DFT results

Compound & Space group & Case & Method & Remark & Result \\
\hline
LiNbO3-type zinc metatitanate & - & tungsten atom occupying a zinc lattice site (WZn), 1 in 8 & r2SCAN meta-GGA & - & net spin magnetisation per cell 2 Bohr magnetons \\
Sc₂ZnO₄ & No. 160 & nitrogen atom occupying an oxygen lattice site (NO) (site 2 of 4), 1 in 16 & MS-PBEl & - & net spin magnetisation per cell 0.999 Bohr magnetons; maximum spin magnetic moment on a single atom 0.514 Bohr magnetons \\
Cd₇S₃Se₂Te₂ & No. 44 & antimony atom occupying a tellurium lattice site (SbTe), 1 in 4 & r²SCAN+D3(BJ)-ATM & doubtful & net spin magnetisation per cell 0.111 Bohr magnetons; maximum spin magnetic moment on a single atom 0.031 Bohr magnetons \\
CsAg2Br3 & Cmcm & S substituting for Br (4-fold site), 1 in 12 & r2SCAN meta-GGA & - & net spin magnetisation per cell 0.999 Bohr magnetons; maximum spin magnetic moment on a single atom 0.278 Bohr magnetons \\
C₃N & No. 65 & neutral nitrogen vacancy (VN), 32-atom cell & rVV10 & doubtful: the cell isn't fully relaxed & net spin magnetisation per cell 2.998 Bohr magnetons; maximum spin magnetic moment on a single atom 2.834 Bohr magnetons \\
chalcopyrite silver indium ditelluride & - & molybdenum atom occupying an indium lattice site (MoIn), 1 in 8 & r2SCAN meta-GGA & - & net spin magnetisation per cell 1 Bohr magnetons; maximum spin magnetic moment on a single atom 0.836 Bohr magnetons \\
Cd₃HgTe₄ & No. 156 & neutral cadmium vacancy (VCd) (site 3 of 3), 32-atom cell & GGA-PBEsol & doubtful & net spin magnetisation per cell 0.488 Bohr magnetons; maximum spin magnetic moment on a single atom 0.061 Bohr magnetons \\
Ca₂HgBr₆ & No. 12 & neutral bromine vacancy (VBr) (next to 2 Ca and 1 Hg), 27-atom cell & r²SCAN+D3(BJ) & doubtful: the moment doesn't fit the electron count, so bands are partly filled on this k-mesh & net spin magnetisation per cell 0.501 Bohr magnetons; maximum spin magnetic moment on a single atom 0.179 Bohr magnetons \\
CaGa4O7 & C2/c & As substituting for O (site 3 of 4), 1 in 14 & DFT-LDA & - & net spin magnetisation per cell 1 Bohr magnetons; maximum spin magnetic moment on a single atom 0.773 Bohr magnetons \\
B20 CoSi & P213 & Au substituting for Si, 1 in 16 & r2SCAN meta-GGA & doubtful: the moment doesn't fit the electron count, so bands are partly filled on this k-mesh & net spin magnetisation per cell 4.029 Bohr magnetons; maximum spin magnetic moment on a single atom 0.545 Bohr magnetons \\
barium manganese trioxide & No. 160 & neutral manganese vacancy (VMn) (site 3 of 3), 30-atom cell & r2SCAN meta-GGA & - & net spin magnetisation per cell 5 Bohr magnetons; maximum spin magnetic moment on a single atom 2.558 Bohr magnetons \\
Ba₃MoO₆ & No. 14 & cesium atom occupying a barium lattice site (CsBa) (6-fold site), 1 in 12 & GGA-PBEsol & - & net spin magnetisation per cell 1 Bohr magnetons; maximum spin magnetic moment on a single atom 0.278 Bohr magnetons \\